First-principles data

compound, symmetry, method, compression modulus [GPa], experiment
tetragonal CuAuAgIn, I-4m2, DFT (PBEsol), 126, -
triclinic Ag9BS6, P1, DFT (r2SCAN), 57, -
rhombohedral CoAl31O48, R3, DFT (r2SCAN), 257, -
monoclinic CoRhAs6, C2/m, DFT (r2SCAN), 125, -
SnNb2Te4, P21/c, r²SCAN+rVV10, 37, -
monoclinic Ca2AgGa3, Cm, DFT (r2SCAN), 57, -
SiB2O5, R32, r²SCAN+rVV10, 22, -
rhombohedral ZrTi4Se8, R-3m, DFT (r2SCAN), 56, -
tetragonal Ga2BiSb, P-4m2, DFT (PBEsol), 46, -
triclinic La3Bi5O12, P-1, r²SCAN+U, 51, -
tetragonal Zr2Cu2GeSiP2, P-4m2, DFT (r2SCAN), 142, -
Pd7P2Te, I4/mmm, DFT (r2SCAN), 153, -
cubic TiPd3Si8, Pm-3m, SevenNet-0 (machine-learned potential), 99, -
tetragonal CaBeO2, I-42d, DFT (r2SCAN), 137, -
rhombohedral PbHfTiSnO6, R3m, DFT (r2SCAN), 128, -
elpasolite Cs2AgBiBr6, -, r²SCANh, 25, bulk modulus 27.3 GPa
trigonal Ba3AlSb2O9, P-3m1, DFT (r2SCAN), 155, -
hexagonal W5MoN6, P-6m2, DFT (PBEsol), 396, -
monoclinic Sc5SbTe5, C2/m, r²SCAN+rVV10, 58, -
monoclinic BaSrPb4As4, P2/m, rVV10, 35, -
tetragonal Fe2Co2Ni2GaAl, P-4m2, DFT (r2SCAN), 181, -
monoclinic Cu4Au, C2/m, DFT (r2SCAN), 159, -
CsSr2Br5, Immm, r²SCAN+rVV10, 22, -
tetragonal ZrFeCoP2, I-4m2, DFT (r2SCAN), 192, -